Compound; Space group; Functional; Minimum direct band gap (evGW0) [eV]
Tl3S2; No. 6; evGW0 from r2SCAN; 1.10